First-principles data

Heusler InZrPd2 was studied in PBEsol, harmonic, where its ratio of the lowest phonon gap's upper edge to its lower (1 if there is no gap) by PBEsol equals 1, its zero-point energy by PBEsol equals 21.5 meV per atom, its vibrational entropy at 298 K by PBEsol equals 169.2 J/(mol K) and its harmonic heat capacity at 298 K by PBEsol equals 96.8 J/(mol K).